First-principles data

Within rev-vdW-DF2, Ag2 In3 (P-3m1, trigonal) is found to have a unit cell volume (5 atoms) of 119.1 Å³. Within DFT-r2SCAN, Ag1 Cu2 Mg1 (Fm-3m, cubic) is found to have a volume of the unit cell of 232.6 Å³, a number of formula units Z of 4 and a volume per atom of 14.54 Å³. Sn2GePb5 (P3m1) was studied in HISS, where its unit cell volume (8 atoms) equals 292.2 Å³. AlTi2C (Cmmm) was studied in PET-OMat-S (machine-learned potential), where its volume of the unit cell (8 atoms) equals 112.3 Å³. 1T-hafnium ditelluride (P-3m1, trigonal) was studied in BEEF-vdW, where its unit cell volume equals 97.17 Å³ and its number of atoms in the cell equals 3. Na1 Te2 Yb1 (R-3m, rhombohedral) was studied in DFT-PBE, where its conventional cell volume (hexagonal axes) equals 375.1 Å³ and its number of formula units Z equals 3. Co1 Ir1 Si1 Ti1 (F-43m, cubic) was studied in SevenNet-0 (machine-learned potential) (remark: not the ground state), where its cell volume V equals 208.3 Å³, its number of formula units Z equals 4 and its volume per atom equals 13.02 Å³. Within MACE-MPA-0 (machine-learned potential), Cu1 Pt1 S2 (P-3m1, trigonal) is found to have a unit cell volume of 64.18 Å³, a number of atoms in the cell of 4 and a volume per atom of 16.04 Å³. Within DFT-r2SCAN, Cr5Al2Si (I4/mcm) is found to have a unit cell volume of 448.0 Å³ and a number of formula units Z of 4. Within PBE+D3(BJ), Zn4SSeTe2 (Pm) is found to have a volume of the conventional unit cell (8 atoms) of 198.1 Å³. Br5 Li3 Na1 Rb1 (P2_1, monoclinic) was studied in DFT-r2SCAN, where its conventional cell volume (20 atoms) equals 605.8 Å³. Au1 Fe3 La2 Si4 (P-4m2, tetragonal) was studied in SevenNet-0 (machine-learned potential) (remark: not the ground state), where its conventional cell volume equals 172.0 Å³, its number of atoms in the cell equals 10 and its volume per atom equals 17.20 Å³. As1 Fe2 P1 Te2 (P-1, triclinic) was studied in N12, where its unit cell volume equals 194.4 Å³ and its number of atoms in the cell equals 12. Fe1 Pt6 W1 (P4/mmm, tetragonal) was studied in DFT-r2SCAN, where its volume of the conventional unit cell equals 119.9 Å³ and its number of formula units Z equals 1. Within PET-OMat-S (machine-learned potential), carbon dioxide (CO2) (P6_422, hexagonal) is found to have a unit cell volume of 74.50 Å³ and a number of atoms in the cell of 9. MgHg4S3Te2 (R3m) was studied in DFT-PBEsol, where its cell volume V (hexagonal axes) equals 856.3 Å³, its number of formula units Z equals 3 and its volume per atom equals 28.54 Å³. Cs1 La1 O2 (R-3m, rhombohedral) was studied in DFT-r2SCAN, where its unit-cell volume (hexagonal axes) equals 254.6 Å³ and its number of formula units Z equals 3. Br3 Ga1 Se6 (C2/m, monoclinic) was studied in r2SCAN+D4, where its cell volume (Z = 4) equals 1360 Å³. Ag2 Cu1 I1 S3 Te1 (Cm, monoclinic) was studied in DFT-PBEsol, where its volume of the conventional unit cell equals 377.0 Å³, its number of atoms in the cell equals 16 and its volume per atom equals 23.56 Å³. H16 N4 Nb1 O15 W4 (P-4, tetragonal) was studied in DFT-r2SCAN, where its cell volume (Z = 1) equals 306.4 Å³. F6 Fe1 Pb1 (R-3, rhombohedral) was studied in r2SCAN+U, where its unit cell volume (hexagonal axes, Z = 3) equals 363.1 Å³. Within DFT-r2SCAN, Y2IrNiB2N2 (P-4m2) is found to have a cell volume of 96.25 Å³ and a number of atoms in the cell of 8. Ca2 In1 Pd1 (P4/mmm, tetragonal) was studied in DFT-r2SCAN, where its cell volume equals 99.20 Å³, its number of formula units Z equals 1 and its volume per atom equals 24.80 Å³. Ge1 Se1 Te1 (P2_1/m, monoclinic) was studied in r2SCAN+rVV10, where its conventional cell volume equals 161.8 Å³ and its number of formula units Z equals 2. Ba4Ti4P7N (I-42m) was studied in MACE-MPA-0 (machine-learned potential), where its unit-cell volume equals 782.7 Å³ and its number of formula units Z equals 2. Cs2 La1 O6 Ru1 (I4/mmm, tetragonal) was studied in SevenNet-l3i5 (machine-learned potential), where its cell volume V equals 338.9 Å³ and its number of formula units Z equals 2. Ag3 K3 P2 (R-3m, rhombohedral) was studied in r2SCAN-L, where its cell volume V (hexagonal axes) equals 635.8 Å³ and its number of formula units Z equals 3. Within r2SCAN+rVV10, Li2 Na2 S1 Se1 (P4mm, tetragonal) is found to have a volume of the conventional unit cell (6 atoms) of 110.1 Å³. AgCuAuTaTe4 (P-42m) was studied in r2SCAN+rVV10, where its unit-cell volume equals 466.2 Å³ and its number of formula units Z equals 2. Within PET-OMat-S (machine-learned potential), MnFe3B4 (Pm) is found to have a conventional cell volume of 64.66 Å³ and a number of atoms in the cell of 8. Within DFT-r2SCAN, Hf3 Mn8 Zr1 (R3m, rhombohedral) is found to have a conventional cell volume (hexagonal axes) of 573.8 Å³ and a number of formula units Z of 3. O6 Ru2 Sr1 (P-31m, trigonal) was studied in optB88-vdW, where its cell volume V (Z = 1) equals 125.0 Å³.